compound	space group	method	average interband contribution to Im(ε) in the 800–2500 nm range
tetragonal Ni2CaSb2	I4/mmm	r2SCAN	15